First-principles data

We ran r2SCAN on YSc2Ge [#63] and found that its largest atomic moment is 0.35 μB, its magnetisation is 0.00 T, its size of the spin polarisation at Fermi level is 0.00 % and its lead of parallel spins over the best other order is -31 meV per magnetic atom.

When the (110) face of CaAlSi [#109] (13.4 Å film) is calculated with r2SCAN, the work function is 3.68 eV.

In the lab, Ga2S3 (Cc) shows a formation enthalpy of -516.3 kJ/mol, or -1.07 eV/atom (298 K). When monoclinic Ga2S3 [#9] is calculated with HSEsol, the formation energy is -0.80 eV/atom.

We ran r2SCAN on TaNb4V [#164] and found that its width of hyperbolic range is 0.00 eV and its mean interband ε2 from 800 to 2500 nm is 63.

When Mg2Au6Sn [C2/m] is calculated with r2SCAN, the absorption of a small sphere in water (400 to 700 nm) is 16 μm²/μm³ and the absorption of a small sphere in water (700 to 1350 nm) is 2.5 μm²/μm³.

We ran r2SCAN on antimony in contact with germanium (001) and found that its interface energy is 0.453 J/m².

We ran r2SCAN on RaTc2O8 [C2/m] and found that its nearest neighbours (Tc–O) is 1.70 Å and its nearest neighbours (Ra–O) is 2.83 Å.

We ran r2SCAN+rVV10 on C16H16N2OS [#2] and found that its electrons per atom (filled shells, N 2p) is 3.6, its band centre from the valence band top (filled shells, N 2p) is -6.41 eV, its electrons per atom (filled shells, S 3p) is 4.4 and its band centre from the valence band top (filled shells, S 3p) is -1.39 eV.

We ran r2SCAN on LaTaON2 [#14] and found that its mean Bader charge (La) is 2.03 e, its mean Bader charge (Ta) is 2.71 e, its mean Bader charge (O) is -1.38 e and its mean Bader charge (N) is -1.68 e.

When Ba4Bi3SbO12 [#12] is calculated with r2SCAN shifted to the HSE06 gap, the refractive index at 589 nm (at 8° from a) is 2.81, the refractive index at 589 nm (along b) is 2.97 and the refractive index at 589 nm (nearly perpendicular to the ab plane) is 3.03.

We ran r2SCAN on Be2GeO4 [#121] (temperature: 300) and found that its lattice thermal conductivity along c at 300 K by the Boltzmann equation in r2SCAN is 78.33 W/(m K) and its rise in the lattice thermal conductivity in r2SCAN at 300 K with one isotope of each element is 9.3 %.

We ran r2SCAN on V [#227] and found that its wavelength (dip in reflectance) is 440 nm and its reflectance (dip in reflectance) is 52 %.

We ran r2SCAN+rVV10 with HSE06 band edges on hexagonal CaAgP (10-10) covered by hexagonal rhenium (0001) (remark: this method failed a lab check: a barrier's change between two metals on one substrate) and found that its electron barrier is -0.106 eV and its hole barrier is 0.247 eV.

When LaNiPtGa2 [#129] is calculated with r2SCAN, the mean Bader charge (La) is 1.62 e, the mean Bader charge (Ni) is -0.53 e, the mean Bader charge (Pt) is -1.51 e and the mean Bader charge (Ga) is 0.21 e.

We ran r2SCAN on Zn2InTaN4 [#31] and found that its static dielectric constant is 11.9.

We ran r2SCAN on SrMn6Ge6 [#65] and found that its mean Bader basin volume (Sr) is 16.7 Å³, its mean Bader basin volume (Mn) is 13.2 Å³ and its mean Bader basin volume (Ge) is 20.8 Å³.